Calculated properties

K2MgPbO4 (F-43m) by MACE-MPA-0 (machine-learned potential) → cell volume (32 atoms) 769.8 Å³
TaBr₂F₂ (Cmmm) by r2SCAN+rVV10 → cell volume 211.7 Å³, number of atoms in the cell 10
GaAg₂Sr (R3̄m) by r²SCAN → cell volume (hexagonal axes, 12 atoms) 292.8 Å³
Sc₂LuN (R3̄m) by MACE-MPA-0 (machine-learned potential) → cell volume (hexagonal axes) 235.7 Å³, number of formula units Z 3, volume per atom 19.64 Å³